Calculated properties

PET-MAD-S 1.6 (machine-learned potential) gives Al4P3As in Amm2 a cell volume V of 337.6 Å³ and a number of formula units Z of 2.

MACE-MPA-0 (machine-learned potential) gives BBaO3 in P1 a unit cell volume of 165.7 Å³ and a number of atoms in the cell of 10.

DFT-PBEsol predicts that O6Pb2SnZr in Amm2 has a unit-cell volume of 281.3 Å³ and a number of formula units Z of 2.

DFT-HSE06 gives AgBaCaIO6 in Cm a unit cell volume of 283.2 Å³ and a number of formula units Z of 2.

DFT-r2SCAN gives chalcopyrite AgInTe2 a cell volume V of 545.6 Å³ and a number of formula units Z of 4.

DFT-PBEsol gives YAg2Al in Fm-3m a conventional cell volume of 306.1 Å³ and a number of formula units Z of 4.

r²SCAN+U predicts that CaMn8Fe15O32 in P-1 has a volume of the unit cell (Z = 1) of 625.0 Å³.

rev-vdW-DF2 gives LiSbS2 in Pnma (remark: doubtful: two programs disagree under rev-vdW-DF2) a unit-cell volume of 351.7 Å³, a number of formula units Z of 4 and a volume per atom of 21.98 Å³.